compound	symmetry	case	theory	remark	result
Si3GeS6Se2	P1	-	optB88-vdW	-	reciprocal of the direction-averaged inverse hole effective mass 1.444 m_e
ZnC₄H₄S₄	C2, no. 5	-	GGA-PBEsol	doubtful	reciprocal of the direction-averaged inverse hole effective mass 2.435 m_e
zircon LuO₄V	-	+3% biaxial strain in the (001) plane	GGA-PBEsol	-	reciprocal of the direction-averaged inverse hole effective mass 4.463 m_e; E(ε) − E(0) 16.39 meV/atom; mean in-plane normal stress in the tension-positive convention 6.760 GPa
rubidium chloride (RbCl₂)	I4/mmm, no. 139	+3% biaxial strain in the (110) plane	AM05	doubtful	reciprocal of the direction-averaged inverse hole effective mass 2.609 m_e
GaHSiSr	P3m1, no. 156	-2.4% biaxial strain in the (10-10) plane	rev-vdW-DF2	doubtful: the gap is so narrow that the bands may be inverted	reciprocal of the direction-averaged inverse hole effective mass 0.534 m_e
potassium lithium hafnium telluride (K₂Li₂HfTe₄)	C2/m, no. 12	-	MGGAC	doubtful	reciprocal of the direction-averaged inverse hole effective mass 0.515 m_e
sodium chloride (NaCl)	R3m, no. 160	+3% biaxial strain in the (11-20) plane, other dimensions held	r²SCAN	doubtful	reciprocal of the direction-averaged inverse hole effective mass 2.521 m_e
O₂Si	Cc, no. 9	+1.5% biaxial strain in the (001) plane	GGA-PBEsol	doubtful	reciprocal of the direction-averaged inverse hole effective mass 2.501 m_e
K2TeO4	I4/mmm	-	LDA	-	reciprocal of the direction-averaged inverse hole effective mass 2.054 m_e
rubidium silver tin chloride (RbAgSnCl₆)	P312, no. 149	-	PBEsol+SOC	doubtful	reciprocal of the direction-averaged inverse hole effective mass 4.131 m_e
C₆H₆S₆	P2₁/c, no. 14	at 6 GPa	vdW-DF-cx	doubtful	reciprocal of the direction-averaged inverse hole effective mass 1.835 m_e
Mg₃S₂Se	P4̄m2, no. 115	-	GGA-PBEsol	doubtful	reciprocal of the direction-averaged inverse hole effective mass 1.116 m_e
Na2LuScSeS3	Pm	-	r²SCAN	-	reciprocal of the direction-averaged inverse hole effective mass 0.526 m_e
Cl₆GeTlY	P312, no. 149	-	LDA	-	reciprocal of the direction-averaged inverse hole effective mass 1.675 m_e; Hill-averaged shear modulus G_H 5.86 GPa; Hill Young's modulus E_H 16.25 GPa; C11 42.33 GPa; C12 31.29 GPa
barium scandium oxide (Ba₃Sc₄O₉)	R3, no. 146	on the lattice of Sr3Sc4O9	r²SCAN	-	reciprocal of the direction-averaged inverse hole effective mass 1.312 m_e
Sr4PbSe5	I4/mmm	on the lattice of Sr4PbS5	r²SCAN	-	reciprocal of the direction-averaged inverse hole effective mass 0.188 m_e
AgPbAlTe3	Cm	-	r²SCAN	-	reciprocal of the direction-averaged inverse hole effective mass 0.546 m_e
BiGeIO₂	I4mm, no. 107	-	rMGGAC	-	reciprocal of the direction-averaged inverse hole effective mass 1.001 m_e; median optical transition energy E_med 5.876 eV
F₄Ir₄SSe₃	R3m, no. 160	-	vdW-DF3-opt1	-	reciprocal of the direction-averaged inverse hole effective mass 0.770 m_e; enthalpy of mixing ΔH_mix from the R3m end members IrSF and IrSeF -0.171 meV/atom
GeHg₃O₄	P1, no. 1	-	rVV10	doubtful	reciprocal of the direction-averaged inverse hole effective mass 1.110 m_e
HgZn5S5Se	P3m1	-	LDA	-	reciprocal of the direction-averaged inverse hole effective mass 0.423 m_e; Hill-averaged shear modulus G_H 30.27 GPa; Hill Young's modulus E_H 80.45 GPa; C11 117.0 GPa; C12 59.18 GPa
cesium strontium calcium bromide (Cs₂SrCaBr₆)	Fm3̄m, no. 225	-	r²SCAN+rVV10	doubtful	reciprocal of the direction-averaged inverse hole effective mass 1.469 m_e
barium tungsten oxide (Ba₃WO₆)	C2/m, no. 12	-	vdW-DF	-	reciprocal of the direction-averaged inverse hole effective mass 2.048 m_e
calcium zirconium oxide (CaZrO₃)	I4/mcm, no. 140	-	r²SCAN	doubtful	reciprocal of the direction-averaged inverse hole effective mass 0.858 m_e